Calculated properties

[MACE-MPA-0 (machine-learned potential)] Zr2MoAg (space group P4/mmm, tetragonal): softest optical mode frequency at q = 0 (negative if unstable) = 88.08 cm-1
[DFT-r2SCAN] Ti8CO3 (space group C2/m, monoclinic): imaginary dielectric function ε_2 (interband only) at 0.5 eV = 37, imaginary dielectric function ε_2 (interband only) at 0.75 eV = 29, imaginary dielectric function ε_2 (interband only) at 1 eV = 29, imaginary dielectric function ε_2 (interband only) at 1.25 eV = 26, imaginary dielectric function ε_2 (interband only) at 1.5 eV = 24, imaginary dielectric function ε_2 (interband only) at 2 eV = 18
[DFT-HSE06] Mo2GaC MAX phase, Pd_Ga, 1/8 substitution: density of states within about 0.4 eV of the Fermi energy = 0.422 states/eV per atom
[DFT-PBEsol] scheelite SrWO4 (space group I41/a), -1.2% biaxial strain in the (110) plane: V/N = 14.2 Å^3/atom
[DFT-r2SCAN] Li3Tl2RhO6 (space group C2/m, monoclinic): per-atom electron population of the occupied O(2p) states = 5.0, DOS-weighted average of E − E_VBM over occupied O 2p states = -3.40 eV
[r2SCAN+rVV10] ZrAgCu4 (space group F-43m, cubic): V/N = 13.7 Å^3/atom
[DFT-r2SCAN] GdAg2In (space group Fm-3m): CIELAB lightness L* = 74, redness (a*) = 0.00, color parameter b* = 2, metric chroma C*_ab = 2
[DFT-r2SCAN] LaIr4Ga (space group P6/mmm): real part of the dielectric function at 633 nm = -4.1, imaginary permittivity ε″ at 633 nm = 26
[r2SCAN+rVV10] InMoS2 (space group P63/mmc): average imaginary part of the interband relative permittivity (800–2500 nm) = 12
[DFT-r2SCAN] BaNaSeF (space group P4/nmm, tetragonal): electron effective mass m* = 0.35 m0
[DFT-r2SCAN] Sr2Pt4GaSi3 (space group P-4m2, tetragonal): calculated VBM–CBM gap = 0.00 eV
[DFT-r2SCAN] SrAg5Al2 (space group Immm, orthorhombic): Bader volume averaged over Sr sites = 20.1 Å³, Bader volume averaged over Ag sites = 23.7 Å³, Bader volume averaged over Al sites = 13.0 Å³
[DFT-r2SCAN] CeRu4P12 (space group Im-3), (100) surface, ending in 4 P over 4 Ru, from the bulk band edges: surface ionization energy = 5.16 eV
[DFT-HSE06] CuVO3 (space group Im-3, cubic): calculated VBM–CBM gap = 0.82 eV
[DFT-HSE06] FeIr4In3 (space group P4/mmm, tetragonal): enthalpy of formation = -0.22 eV/atom
[DFT-HSE06] CuCd2GaS4 (space group Pmn21), on the lattice of CuCd2GaSe4 (remark: doubtful): imaginary part of the refractive index at 589 nm = 0.328
[DFT-HSE06] Tb2O2S (space group P-3m1, trigonal), p-type conduction: thermopower S with 1e+18 carriers/cm³ at 300 K = 613 uV/K, thermopower S with 1e+19 carriers/cm³ at 300 K = 415 uV/K, thermopower S with 1e+20 carriers/cm³ at 300 K = 221 uV/K, thermopower S with 1e+21 carriers/cm³ at 300 K = 61 uV/K
[HSE06 + SOC] Cd2Sn2As3P (space group C2), holes: largest ratio of power factor to scattering time at 300 K with a thermopower of at least 100 μV/K in magnitude = 6.0 ×10¹⁰ W/(m K² s), largest ratio of power factor to scattering time at 600 K with a thermopower of at least 100 μV/K in magnitude = 27 ×10¹⁰ W/(m K² s)
[r2SCAN+rVV10] CaBi4 (space group C2/c): average QTAIM charge of Ca = 1.38 e, average QTAIM charge of Bi = -0.35 e
[DFT-r2SCAN] Mn2CoZnN (space group P4/mmm): imaginary dielectric function ε_2 (interband only) at 3 eV = 11, imaginary dielectric function ε_2 (interband only) at 5 eV = 9.3
[DFT-HSE06] NaCdAuTe2 (space group Pccm, orthorhombic): calculated minimum direct band gap = 1.93 eV, calculated band gap including spin-orbit coupling = 1.53 eV, calculated minimum direct band gap with spin-orbit coupling = 1.76 eV
[DFT-HSE06] CuCr4VS8 (space group Pmma, orthorhombic): calculated VBM–CBM gap = 0.61 eV
[r2SCAN+D3(BJ)] C12H14N4O6Zn (space group P-1, triclinic), under 2 GPa: calculated direct band gap = 2.706 eV
[HISS] Cs2VI3F (space group Immm): magnetization M = 0.43 μ_B/atom